Calculated properties

## AgAlTe1.25S0.75 (space group I-42d), random alloy
DFT-HSE06 results
theoretical SOC-corrected band gap: 1.87 eV

## Na₂Ni₃Cl₈ (space group R3̄m)
r²SCAN+U results
maximum spin moment within an atomic sphere: 1.69 μ_B

## Sc₃RhCu (space group Cmcm)
DFT-r2SCAN results
L*: 71
a*: 4
CIELAB b*: 12
C*_ab: 13

## Mg₃ZnGa₂ (space group Cmmm)
DFT-r2SCAN results
theoretical energy band gap: 0.0 eV